{"formula": "Cu1 La3 O6", "sg": "No. 10", "xc": "r2SCAN", "energy above hull [meV/atom]": 2, "cohesive energy [eV/atom]": 6.25, "density [g/cm³]": 6.44}
{"formula": "Ba2 S3 Zn1", "sg": "No. 62", "xc": "r2SCAN+rVV10", "energy above hull [meV/atom]": 0.0, "cohesive energy [eV/atom]": 4.54, "density [g/cm³]": 4.58, "expt.": "density = 4.5 g/cm³ (orthorhombic, experimental)"}
{"formula": "Cl3 Cs1 Pd1", "sg": "No. 221", "xc": "r2SCAN+rVV10", "energy above hull [meV/atom]": 0.0, "cohesive energy [eV/atom]": 3.27, "density [g/cm³]": 4.60}
{"formula": "potassium germanide", "sg": "No. 142", "xc": "r2SCAN", "energy above hull [meV/atom]": 10, "cohesive energy [eV/atom]": 2.64, "density [g/cm³]": 2.97, "expt.": "KGe (cubic, P-43n): density = 2.78 g/cm³"}
{"formula": "Ag3AuO2", "sg": "R-3m", "xc": "r2SCAN", "energy above hull [meV/atom]": 21, "cohesive energy [eV/atom]": 3.10, "density [g/cm³]": 8.61, "formation energy with spin-orbit coupling [eV/atom]": -0.141}
{"formula": "Ba1 O1 Te1 Zn1", "sg": "No. 186", "xc": "r2SCAN+rVV10", "energy above hull [meV/atom]": 34, "cohesive energy [eV/atom]": 4.17, "density [g/cm³]": 5.65, "formation energy with spin-orbit coupling [eV/atom]": -1.851}
{"formula": "Al(OH)2I·2H2O", "sg": "No. 15", "xc": "r2SCAN+rVV10", "energy above hull [meV/atom]": 0.0, "cohesive energy [eV/atom]": 3.99, "density [g/cm³]": 2.63, "formation energy with spin-orbit coupling [eV/atom]": -1.441}
{"formula": "Bi3 N1 Sr5", "sg": "No. 140", "xc": "r2SCAN+rVV10", "energy above hull [meV/atom]": 42, "cohesive energy [eV/atom]": 3.50, "density [g/cm³]": 5.95, "formation energy with spin-orbit coupling [eV/atom]": -1.026}
{"formula": "C25H32N2O7", "sg": "No. 1", "xc": "r2SCAN+rVV10", "energy above hull [meV/atom]": 208, "cohesive energy [eV/atom]": 4.74, "density [g/cm³]": 1.36}
{"formula": "C14H17FN2O2S", "sg": "No. 4", "xc": "r2SCAN+rVV10", "energy above hull [meV/atom]": 244, "cohesive energy [eV/atom]": 4.70, "density [g/cm³]": 1.46}
{"formula": "Fr2NaPuI6", "sg": "Fm-3m", "xc": "r2SCAN+U", "energy above hull [meV/atom]": 0.0, "density [g/cm³]": 5.10}
{"formula": "Fe1 O8 Pa1 Si2", "sg": "No. 119", "xc": "r2SCAN+U", "energy above hull [meV/atom]": 110, "density [g/cm³]": 5.74, "formation energy with spin-orbit coupling [eV/atom]": -2.968}
{"formula": "C5H6N4OS", "sg": "No. 15", "xc": "r2SCAN+rVV10", "energy above hull [meV/atom]": 126, "cohesive energy [eV/atom]": 4.78, "density [g/cm³]": 1.66}
{"formula": "In4 S7 Sr1", "sg": "No. 59", "xc": "r2SCAN+rVV10", "energy above hull [meV/atom]": 84, "cohesive energy [eV/atom]": 3.83, "density [g/cm³]": 4.21}
{"formula": "Ag2 Cl6 Hg1 Mg1", "sg": "No. 146", "xc": "r2SCAN", "energy above hull [meV/atom]": 41, "cohesive energy [eV/atom]": 2.67, "density [g/cm³]": 4.67, "formation energy with spin-orbit coupling [eV/atom]": -1.099}
{"formula": "F6 Mg2 Sn1", "sg": "No. 162", "xc": "r2SCAN", "energy above hull [meV/atom]": 66, "cohesive energy [eV/atom]": 4.62, "density [g/cm³]": 3.83, "formation energy with spin-orbit coupling [eV/atom]": -3.288}
{"formula": "F3 O3 Rb3 W1", "sg": "No. 146", "xc": "r2SCAN", "energy above hull [meV/atom]": 0.0, "cohesive energy [eV/atom]": 4.88, "density [g/cm³]": 4.76, "formation energy with spin-orbit coupling [eV/atom]": -2.736}
{"formula": "Co1 Ga1 O3", "sg": "No. 148", "xc": "r2SCAN+U", "energy above hull [meV/atom]": 48, "density [g/cm³]": 6.45}
{"formula": "tetragonal zinc fluoride", "xc": "r2SCAN", "energy above hull [meV/atom]": 0.0, "cohesive energy [eV/atom]": 3.67, "density [g/cm³]": 4.96, "expt.": "cohesive energy = 3.63 eV per atom (heats of formation), density = 4.95 g/cm³ (rutile, 296 K, X-ray density)"}
{"formula": "C28H22CuN8O6", "sg": "No. 2", "xc": "r2SCAN+rVV10", "energy above hull [meV/atom]": 209, "cohesive energy [eV/atom]": 5.22, "density [g/cm³]": 1.74}
{"formula": "neptunium trioxide", "sg": "No. 140", "xc": "r2SCAN", "energy above hull [meV/atom]": 0.0, "cohesive energy [eV/atom]": 6.19, "density [g/cm³]": 6.60, "formation energy with spin-orbit coupling [eV/atom]": -3.020}
{"formula": "Cs2K2TiO4", "sg": "I-42m", "xc": "r2SCAN+rVV10", "energy above hull [meV/atom]": 76, "cohesive energy [eV/atom]": 4.41, "density [g/cm³]": 3.28}
{"formula": "Br8 Ga3 K1", "sg": "No. 12", "xc": "r2SCAN+rVV10", "energy above hull [meV/atom]": 48, "cohesive energy [eV/atom]": 2.87, "density [g/cm³]": 3.59}
{"formula": "Ba4 O8 Rh1 Sb1", "sg": "No. 65", "xc": "r2SCAN", "energy above hull [meV/atom]": 0.0, "cohesive energy [eV/atom]": 5.14, "density [g/cm³]": 6.78, "formation energy with spin-orbit coupling [eV/atom]": -2.364}